| Compound | Space group | Case | Functional | Remark | Result |
|---|---|---|---|---|---|
| amorphous La50Hf40Pb10 oxide | - | - | r2SCAN+rVV10 | a learned potential made the glass | volumetric mass density 7.67 g/cm^3 |
| Ba2Cu2Te2Se | C2/m | - | PET-OMat-S (machine-learned potential) | - | heat of formation -1.03 eV/atom |
| Co2 Cu1 Hf1 | P4/mmm, #123 | - | r2SCAN | - | DOS at EF with SOC 0.39 per eV per atom; E_coh with spin-orbit coupling 4.89 eV/atom |
| Ga8 Ni3 Y3 | Cm, #8 | - | r2SCAN | - | per-atom electron population of the occupied Ga(4p) states 2.2; occupied Ga 4p band center relative to the Fermi level -3.38 eV |
| Ca4PdN | C2/c | - | r2SCAN | - | heat of formation -0.62 eV/atom |
| ordered Cd0.8Hg0.2O | I4/m, #87 | - | MACE-MPA-0 (machine-learned potential) | - | B0 119 GPa |
| Cd3 Mg2 O6 Zn1 | P2/m, #10 | uniaxial [010] strain of -1.5% | revTPSS | - | calculated lowest direct bandgap 0.776 eV |
| InAsSe glass (atomic ratio In:As:Se = 6:34:60) | - | - | r2SCAN+rVV10 | a learned potential made the glass; this method failed its lab check; its conductivities tend to be low | κ at 300 K in the Allen-Feldman model 0.149 W/(m K); thermal diffusivity at 300 K 0.110 mm²/s |
| SmRh4B4 | P42/nmc | - | r2SCAN | - | CIELAB lightness L* 77; colour coordinate b* -2; chroma (C*ab) 3 |
| Be4SeO7 | P63mc | - | r2SCAN | - | calculated band-gap energy 2.16 eV |
| CsNa(SH)2 | I4/m | - | r2SCAN | - | absolute value of eQV_zz/h at the sodium nucleus 1.69 MHz; highest nuclear quadrupole resonance frequency of sodium 0.843 MHz; hydrogen electric field gradient (Vzz) 2.20 ×10²¹ V/m²; EFG asymmetry parameter η at the H site 0.02; absolute value of eQV_zz/h at the hydrogen nucleus 0.152 MHz; highest nuclear quadrupole resonance frequency of hydrogen 0.115 MHz |
| Co1 Nb2 Ni1 Si2 | R-3m, #166 | - | AM05 | doubtful: it includes the strain energy of another functional's geometry | heat of formation -0.11 eV/atom |